Computed values

formula; functional; remark; Allen-Feldman thermal conductivity at 300 K [W/(m K)]; thermal diffusivity at 300 K [mm²/s]
amorphous Al57Si36P7 oxide; r²SCAN+rVV10; "a learned potential made the glass; this method failed its lab check; its conductivities tend to be low"; 0.994; 0.501
Si₀.₅₈C₀.₄₂ glass (ρ = 2.481 g/cm³); r²SCAN+rVV10; "a learned potential made the glass; this method failed its lab check; its conductivities tend to be low"; 1.00; 0.529
Ta₀.₇₃La₀.₂₇O₂.₂₃ glass; r²SCAN+rVV10; "a learned potential made the glass; this method failed its lab check; its conductivities tend to be low"; 0.635; 0.295
Ta₀.₇₂Ba₀.₂₈O₂.₀₈ glass; r²SCAN+rVV10; "a learned potential made the glass; this method failed its lab check; its conductivities tend to be low"; 0.537; 0.259
Si₀.₉₁Zr₀.₀₉OxNy glass (N/(N+O) = 0.5); r²SCAN+rVV10; "a learned potential made the glass; this method failed its lab check; its conductivities tend to be low"; 1.01; 0.522
amorphous Sn78Si22 oxide; r²SCAN+rVV10; "a learned potential made the glass; this method failed its lab check; its conductivities tend to be low"; 0.674; 0.293
Ti₀.₄₅Zn₀.₃₁Ba₀.₁₅Ta₀.₀₉O₁.₅₈₅ glass; r²SCAN+rVV10; "a learned potential made the glass; this method failed its lab check; its conductivities tend to be low"; 0.776; 0.318
amorphous Si65La35 oxynitride with 43% N; r²SCAN+rVV10; "a learned potential made the glass; this method failed its lab check; its conductivities tend to be low"; 0.705; 0.356